Calculated properties

r2SCAN meta-GGA run on Mo₄Fe₃Si₅ (Amm2) finished: bulk modulus K = 237 GPa
HSE06 + spin-orbit coupling run on MgNb₂O₆ (magnesium metaniobate) (P4₂/mnm), free holes finished: S (300 K, doping 1e+18 cm⁻³) = 573 uV/K, S (300 K, doping 1e+19 cm⁻³) = 375 uV/K, S (300 K, doping 1e+20 cm⁻³) = 188 uV/K, S (300 K, doping 1e+21 cm⁻³) = 52 uV/K
r2SCAN meta-GGA run on ZrMo₂B₄ (Immm) finished: Fermi-level DOS projected onto Zr 4d orbitals (per eV per Zr atom) = 0.42, Fermi-level DOS projected onto Mo 4d orbitals (per eV per Mo atom) = 0.76, Fermi-level DOS projected onto B 2p orbitals (per eV per B atom) = 0.10
r2SCAN meta-GGA run on Ba2Pd3PtIn4 (P-4m2) finished: density = 8.38 g/cm³
HSE06 hybrid DFT run on CoPTe (P2₁/c), (010) facet, 11.5-Å-thick slab finished: computed E_g = 0.43 eV
r2SCAN meta-GGA run on ZrNi6Sn (P4/mmm) finished: average volume per atom = 12.7 Å³ per atom
HSE06 hybrid DFT run on Pb₃ZnSe₄ (R3̄m) finished: density = 7.858 g/cm³, mean NN distance = 2.946 Å, unit-cell parameter a = 4.201 Å, lattice constant c = 41.60 Å, average distance from the Zn site to its 6 nearest neighbors = 2.781 Å
r2SCAN meta-GGA run on ZrPd₆Te (P4/mmm) finished: per-atom electron population of the occupied Te(5p) states = 4.0, normalized first moment of the occupied Te 5p projected density of states about E_F = -4.72 eV
r2SCAN meta-GGA run on Y₆C₃S₂ (C2/m), (101̄) facet, terminated by 3 Y over C₃S₂ finished: surface energy per unit area = 0.92 J/m^2
HSE06 hybrid DFT run on Mg₃Al₂Se₆ (R3) finished: high-frequency relative permittivity = 4.61, index of refraction = 2.15, Δn = 0.016, reflectance in the transparent region below the gap = 0.133, α_e = 37.4 Å³ per formula unit
r2SCAN+rVV10 and r2SCAN run on KIn(C₂O₄)₂·4H₂O (I4₁/a) finished: frequency ω of the strongest infrared-active mode = 1631 cm^-1, maximum IR mode intensity = 2735 km/mol, sum of infrared (IR) band intensities = 16554 km/mol, maximum polar LO phonon wavenumber = 3671 cm^-1
r2SCAN+rVV10 run on Sr₂CaZn₂Ge₂ (R3̄m) finished: reflectance at 450 nm = 46 %, reflectance at 550 nm = 53 %, reflectance at 633 nm = 48 %, reflectance at 650 nm = 47 %
r2SCAN meta-GGA run on LaZrSbO₆ (P312), at 300 kelvin finished: median mean free path Λ of thermal energy carriers = 21 nm, median group speed of heat-conducting phonon modes = 2.6 km s⁻¹, median relaxation time of heat-carrying phonons = 8.1 ps
r2SCAN+rVV10 run on BaInBi₃ (Pmn2₁) finished: reflectance dip wavelength = 530 nm, R at the reflectance dip = 49 %
r2SCAN+rVV10 run on Zr₂InN(0001) [P6₃/mmc]/InS(010) [Pnnm] junction (remark: this method failed a lab check: work of separation) finished: ideal work of separation (W_sep) = 3.79 J/m^2
HSE06 hybrid DFT run on open-framework elemental silicon (Si24) (Cmcm) finished: frequency of the lowest Γ-point optical mode (negative values denote imaginary frequencies) = 61.18 cm^-1
r2SCAN+rVV10 run on LaRh₂(100) [Fd3̄m]/BaSrTi₂O₆(110) [I4mm] [perovskite (100)] junction (remark: this method failed a lab check: work of separation) finished: ideal work of separation (W_sep) = 2.16 J/m^2
r2SCAN + spin-orbit coupling run on RbKHfO₃ (C2/c) finished: SOC-induced valence-band spin splitting = 0.00 meV, valence-band spin-splitting coefficient α = 0.00 eV Å, spin-splitting energy ΔE (CB) = 0.00 meV, conduction-band spin-splitting coefficient α = 0.00 eV Å
HSE06+BSE run on SiHF₃ (trifluorosilane) (P6₃), at a pressure of 2 GPa finished: lowest direct exciton binding energy = 2.929 eV, energy of the first bright exciton = 7.652 eV, refractive index n at 589 nm with electron-hole interaction = 1.454
r2SCAN+rVV10 with HSE06 band edges run on SrTiO₃(110) [Pm3̄m]/Y₂O₃(110) [Ia3̄] interface finished: valence band discontinuity ΔE_v (positive if higher in SrTiO₃) = 0.170 eV, conduction band discontinuity ΔE_c (positive if higher in SrTiO₃) = -2.17 eV
r2SCAN meta-GGA run on ordered K₀.₇₅Na₀.₂₅GaO₂ (Pca2₁) finished: average volume per atom = 14.5 Å³ per atom
r2SCAN meta-GGA run on ordered CaPd₂Ge₁.₅Si₀.₅ (P4̄m2) finished: bare intraband plasma frequency ħω_p = 5.36 eV, lowest unscreened intraband plasma energy over electric-field directions = 3.69 eV, energy of the lowest-lying plasmon = 13.15 eV, localized surface plasmon resonance quality factor −ε_1/ε_2 at 633 nm = 1.1, solar absorptance α_s (opaque) = 30 %, daylight transmission at 10 nm thickness = 42 %
r2SCAN+rVV10 run on ordered GeSe₀.₈₇₅S₀.₁₂₅ (P1̄) finished: B/G = 1.42, longitudinal wave velocity = 3.30 km s⁻¹, transverse wave speed c_T = 1.99 km s⁻¹, average speed of sound = 2.20 km s⁻¹, θ_Debye = 229 K, κ_L,min = 0.50 W m-1 K-1
r2SCAN+rVV10 run on CuSbAs2 (I-42d), at 600 K finished: median mean free path Λ of thermal energy carriers = 44 nm, median group speed of heat-conducting phonon modes = 2.1 km s⁻¹, median relaxation time of heat-carrying phonons = 20 ps
r2SCAN meta-GGA run on ScMgPtCu (F4̄3m) finished: reflectance at 450 nm = 40 %, reflectance at 550 nm = 41 %, reflectance at 633 nm = 66 %, reflectance at 650 nm = 69 %
SG4 run on C₁₂H₁₄N₄O₆Zn (P1̄) (remark: doubtful) finished: directional harmonic mean hole mass ⟨1/m_h*⟩⁻¹ = 2.959 m₀
r2SCAN meta-GGA run on YPdSn (P6̄2m) finished: Pd–Sn nearest-neighbor distance = 2.78 Å, Y–Pd nearest-neighbor distance = 3.03 Å
r2SCAN meta-GGA run on chromium germanium carbide MAX phase finished: ω_p = 3.44 eV, RMS Fermi velocity = 2.74 ×10⁵ m/s, product of electrical resistivity ρ and carrier mean free path λ = 13.4 ×10⁻¹⁶ Ω m², min. plasma freq. = 3.06 eV, highest plasma frequency ω_p in any direction = 3.61 eV, ρλ product along the best axis = 11.3 ×10⁻¹⁶ Ω m²
r2SCAN+rVV10 run on C₂H₄K₂N₂O₅ (P2₁/c) finished: elastic stiffness C46 = -1.7 GPa
r2SCAN+U run on Ca2CoPoO6 (P21/c) finished: average volume per atom = 12.5 Å³ per atom
r2SCAN meta-GGA run on Ca₃AgSn₃ (C2/m) finished: worst-axis resistivity scaling figure of merit ρ_0 × λ = 125 ×10⁻¹⁶ Ω m²
r2SCAN meta-GGA run on Sr2Pt3Zn6 (P-62m), (10-10) surface, 13.3 Å film finished: work function = 3.24 eV